{"compound": "NaPo", "space_group": "P4/mmm", "method": "r2SCAN+rVV10", "total spin moment [μB per formula unit]": 0.00}
{"compound": "Ga2ZrO5", "space_group": "P21/c", "method": "r²SCAN", "total spin moment [μB per formula unit]": 0.00}
{"compound": "BaPd5", "space_group": "P6/mmm", "method": "r²SCAN", "total spin moment [μB per formula unit]": 0.00}
{"compound": "Ti8C2N", "space_group": "C2/m", "method": "r²SCAN", "total spin moment [μB per formula unit]": 0.00}
{"compound": "BeThSiO5", "space_group": "P21/c", "method": "r²SCAN", "total spin moment [μB per formula unit]": 0.00}
{"compound": "strontium silicofluoride", "space_group": "R-3m", "method": "r2SCAN+rVV10", "total spin moment [μB per formula unit]": 0.00}
{"compound": "Cs2KScI6", "space_group": "Fm-3m", "method": "r2SCAN+rVV10", "total spin moment [μB per formula unit]": 0.00}
{"compound": "MgAg3", "space_group": "I4/mmm", "method": "r²SCAN", "total spin moment [μB per formula unit]": 0.00}
{"compound": "Heusler Rh2MnGe", "space_group": "Fm-3m", "method": "optB86b-vdW", "remark": "in its own antiferromagnetic order", "total spin moment [μB per formula unit]": 0.00}
{"compound": "BaRuF6", "space_group": "R-3m", "method": "HSE06", "remark": "other calculations of this phase find no net moment", "total spin moment [μB per formula unit]": 2.0}
{"compound": "La3ScAs4", "space_group": "P63/mmc", "method": "r2SCAN+rVV10", "total spin moment [μB per formula unit]": 0.00}
{"compound": "RbLi5Sb2", "space_group": "R-3m", "method": "r²SCAN", "total spin moment [μB per formula unit]": 0.00}
{"compound": "NdSF", "space_group": "P4/nmm", "method": "r²SCAN", "remark": "other calculations of this phase find no net moment", "total spin moment [μB per formula unit]": 3.0}
{"compound": "Co4Ni5", "space_group": "I4/mmm", "method": "r²SCAN", "total spin moment [μB per formula unit]": 10.76}
{"compound": "RbLi(N3)2", "space_group": "I4/mcm", "method": "r²SCAN", "total spin moment [μB per formula unit]": 0.00}
{"compound": "Cs3Te2S", "space_group": "P-62m", "method": "r2SCAN+rVV10", "total spin moment [μB per formula unit]": 0.00}
{"compound": "K2CrH5", "space_group": "P4/mmm", "method": "mBEEF", "total spin moment [μB per formula unit]": 0.00}
{"compound": "HoBi2O4Cl", "space_group": "P4/mmm", "method": "LDA+U", "remark": "other calculations of this phase find no net moment", "total spin moment [μB per formula unit]": 4.0}
{"compound": "Y4C", "space_group": "P-3m1", "method": "r²SCAN", "total spin moment [μB per formula unit]": 1.6}
{"compound": "AuVO2", "space_group": "R-3m", "method": "LDA", "remark": "doubtful: it relaxed to a cell whose proportions differ from the given one's by over 8%; another spin order may be lower", "total spin moment [μB per formula unit]": 0.60}
{"compound": "MoVPt2S8", "space_group": "P2", "method": "HSE06", "remark": "doubtful; another spin order may be lower", "total spin moment [μB per formula unit]": 1.00}
{"compound": "tetragonal Cu3AsS4", "method": "PBE", "total spin moment [μB per formula unit]": 0.00}
{"compound": "CoSc2O4", "space_group": "Fd-3m", "method": "r2SCAN+U", "total spin moment [μB per formula unit]": 0.00}
{"compound": "Na11Si6As5Te22", "space_group": "C2", "method": "r2SCAN+rVV10", "total spin moment [μB per formula unit]": 0.00}
{"compound": "MgNiH2", "space_group": "P4/mmm", "method": "r²SCAN", "total spin moment [μB per formula unit]": 0.00}
{"compound": "Na3WBr6", "space_group": "R-3", "method": "r2SCAN+rVV10", "total spin moment [μB per formula unit]": 0.00}
{"compound": "copper(I) tetracyanoborate", "space_group": "P-43m", "method": "HSE06", "total spin moment [μB per formula unit]": 0.00}
{"compound": "Pt4HgSn7", "space_group": "P-43m", "method": "r²SCAN", "total spin moment [μB per formula unit]": 0.00}
{"compound": "Sc3Ir3SiP2", "space_group": "P-62m", "method": "revTPSS", "total spin moment [μB per formula unit]": 0.00}
{"compound": "LuPtF7", "space_group": "P21/c", "method": "r²SCAN", "total spin moment [μB per formula unit]": 0.00}
{"compound": "Ba2HfMnO6", "space_group": "P4/mmm", "method": "PBE+U", "total spin moment [μB per formula unit]": 0.00}
{"compound": "Sc3Cu4Si4", "space_group": "Immm", "method": "r²SCAN", "total spin moment [μB per formula unit]": 0.00}